Calculated properties

Q: What does HSE06+SOC give for the interface of Si1−xGex (x = 0.5) with Si1−xGex (x = 0.625) on a (001) Si0.5Ge0.5 substrate?
A: The Ev(Si0.5Ge0.5) - Ev(Si0.375Ge0.625) is -0.134 eV, the calculated band gap of Si0.5Ge0.5 is 0.968 eV and the calculated band gap of Si0.375Ge0.625 is 0.936 eV.

Task: estimate the r²SCAN result for monoclinic Nb6VW2 (C2/m, #12).
Answer: mean Nb Bader volume 16.5 Å3, mean V Bader volume 12.1 Å3 and mean W Bader volume 20.8 Å3